First-principles data

According to r²SCAN, harmonic, La3O6Y (space group R-3) has a ratio of the frequencies just above and just below the lowest phonon gap in r2SCAN (1 for a gapless spectrum) of 1.09, a r2SCAN-calculated energy of zero-point motion of 50.0 meV per atom and a harmonic vibrational entropy at 298 K from r2SCAN of 242 J/(mol K).
According to r²SCAN, harmonic, BaMg2O7Si2 (space group C2/c) has a ratio of the frequencies just above and just below the lowest phonon gap in r2SCAN (1 for a gapless spectrum) of 1.13, a r2SCAN-calculated energy of zero-point motion of 83.3 meV per atom and a harmonic vibrational entropy at 298 K from r2SCAN of 211 J/(mol K).
According to r²SCAN, harmonic, CuHgTeI (space group Pna21) (element: Cu) has a ratio of the frequencies just above and just below the lowest phonon gap in r2SCAN (1 for a gapless spectrum) of 1.05, a r2SCAN-calculated energy of zero-point motion of 16.7 meV per atom, a harmonic vibrational entropy at 298 K from r2SCAN of 206.4 J/(mol K), a copper phonon band centre ω_av (r2SCAN) of 108 cm⁻¹, a Cu-sublattice mean force constant at the r2SCAN level of 51 N/m and a r2SCAN rms vibrational amplitude of Cu per Cartesian direction at 0 K of 0.0572 Å.
At the r²SCAN+rVV10, harmonic level, CaSc2Te4 (space group C2/m) shows a ratio of the frequencies just above and just below the lowest phonon gap in r2SCAN (1 for a gapless spectrum) of 1.15, a r2SCAN-calculated energy of zero-point motion of 24.6 meV per atom and a harmonic vibrational entropy at 298 K from r2SCAN of 276.5 J/(mol K).
According to r²SCAN+rVV10, harmonic, CsI3Mg (space group P6_3/mmc) has a ratio of the frequencies just above and just below the lowest phonon gap in r2SCAN (1 for a gapless spectrum) of 1.35, a r2SCAN-calculated energy of zero-point motion of 16.5 meV per atom and a harmonic vibrational entropy at 298 K from r2SCAN of 262.0 J/(mol K).
At the r²SCAN, harmonic level, gamma-GeN4Si2 shows a ratio of the frequencies just above and just below the lowest phonon gap in r2SCAN (1 for a gapless spectrum) of 1, a r2SCAN-calculated energy of zero-point motion of 105.4 meV per atom and a harmonic vibrational entropy at 298 K from r2SCAN of 63.0 J/(mol K).
According to r²SCAN, harmonic, Rb2CdGeTe4 (space group I-42m) has a ratio of the frequencies just above and just below the lowest phonon gap in r2SCAN (1 for a gapless spectrum) of 1.06, a r2SCAN-calculated energy of zero-point motion of 17.7 meV per atom and a harmonic vibrational entropy at 298 K from r2SCAN of 392.0 J/(mol K).
According to r²SCAN, harmonic, CuSbS (space group Pmn21) has a ratio of the frequencies just above and just below the lowest phonon gap in r2SCAN (1 for a gapless spectrum) of 1.16, a r2SCAN-calculated energy of zero-point motion of 27.6 meV per atom and a harmonic vibrational entropy at 298 K from r2SCAN of 115.8 J/(mol K).
At the r²SCAN, harmonic level, GeTi (space group Pnma) shows a ratio of the frequencies just above and just below the lowest phonon gap in r2SCAN (1 for a gapless spectrum) of 1, a r2SCAN-calculated energy of zero-point motion of 39.1 meV per atom and a harmonic vibrational entropy at 298 K from r2SCAN of 54.8 J/(mol K).
At the r²SCAN+rVV10, harmonic level, ThRhPd2 (space group P4/mmm) shows a ratio of the frequencies just above and just below the lowest phonon gap in r2SCAN (1 for a gapless spectrum) of 1, a r2SCAN-calculated energy of zero-point motion of 22.0 meV per atom and a harmonic vibrational entropy at 298 K from r2SCAN of 161.2 J/(mol K).
At the r²SCAN+rVV10, harmonic level, Be8PoTe9Zn2 (space group Pm) shows a ratio of the frequencies just above and just below the lowest phonon gap in r2SCAN (1 for a gapless spectrum) of 1.2, a r2SCAN-calculated energy of zero-point motion of 45.3 meV per atom and a harmonic vibrational entropy at 298 K from r2SCAN of 596 J/(mol K).
At the r²SCAN+rVV10, harmonic level, ilmenite-type AsLiO3 (element: Li) shows a ratio of the frequencies just above and just below the lowest phonon gap in r2SCAN (1 for a gapless spectrum) of 1, a r2SCAN-calculated energy of zero-point motion of 83.3 meV per atom, a harmonic vibrational entropy at 298 K from r2SCAN of 67.0 J/(mol K), a lithium phonon band centre ω_av (r2SCAN) of 359 cm⁻¹, a Li-sublattice mean force constant at the r2SCAN level of 56 N/m and a r2SCAN rms vibrational amplitude of Li per Cartesian direction at 0 K of 0.0853 Å.
At the r²SCAN, harmonic level, SrZn5 (space group P6/mmm) shows a ratio of the frequencies just above and just below the lowest phonon gap in r2SCAN (1 for a gapless spectrum) of 1, a r2SCAN-calculated energy of zero-point motion of 22.7 meV per atom and a harmonic vibrational entropy at 298 K from r2SCAN of 240.6 J/(mol K).
At the r²SCAN, harmonic level, LiZn3Zr2 (space group P4_332) shows a ratio of the frequencies just above and just below the lowest phonon gap in r2SCAN (1 for a gapless spectrum) of 1.85, a r2SCAN-calculated energy of zero-point motion of 34.1 meV per atom and a harmonic vibrational entropy at 298 K from r2SCAN of 193.2 J/(mol K).
At the r²SCAN, harmonic level, Be3P4Zn3 (space group Pm) shows a ratio of the frequencies just above and just below the lowest phonon gap in r2SCAN (1 for a gapless spectrum) of 1, a r2SCAN-calculated energy of zero-point motion of 50.2 meV per atom and a harmonic vibrational entropy at 298 K from r2SCAN of 255 J/(mol K).
At the r²SCAN+rVV10, harmonic level, ClI18Pb8Tb18 (space group P-3m1) (element: Cl) shows a ratio of the frequencies just above and just below the lowest phonon gap in r2SCAN (1 for a gapless spectrum) of 1, a r2SCAN-calculated energy of zero-point motion of 16.8 meV per atom, a harmonic vibrational entropy at 298 K from r2SCAN of 2160 J/(mol K), a chlorine phonon band centre ω_av (r2SCAN) of 128 cm⁻¹, a Cl-sublattice mean force constant at the r2SCAN level of 35 N/m and a r2SCAN rms vibrational amplitude of Cl per Cartesian direction at 0 K of 0.0625 Å.